Simulation summary

WMg3O6 [R-3, rhombohedral] (ion: Cu, by: interstitial, directions: 1) was studied in HSE06 (on a learned potential's structures, which DFT didn't relax again where its forces were small, with any size correction from that potential's own relaxations, and in HSE06's lattice), where its migration barrier for interstitial Cu along the easiest path, by HSE06 equals 0.63 eV. Within HSE06 (on a learned potential's structures, which DFT didn't relax again where its forces were small, with any size correction from that potential's own relaxations, and in HSE06's lattice), HfCa2O4 [Pbam, orthorhombic] (ion: Cu, by: interstitial, directions: 1) is found to have a migration barrier for interstitial Cu along the easiest path, by HSE06 of 0.16 eV.